Computed values

ThCr2Si2-type ScCo2Si2 by PET-OMAD-S (machine-learned potential) -> directionally averaged linear coefficient of thermal expansion (CTE) at 300 K 8.091 ppm/K, Grüneisen constant γ at 300 K 1.483, isobaric heat capacity at 300 K 106.85 J/(mol K), S(298.15 K) 107.40 J/(mol K)
In4Sb3P (P-43m) by PET-OMAD-S (machine-learned potential) -> directionally averaged linear coefficient of thermal expansion (CTE) at 300 K 5.853 ppm/K, Grüneisen constant γ at 300 K 0.667, isobaric heat capacity at 300 K 191.60 J/(mol K), S(298.15 K) 334.64 J/(mol K)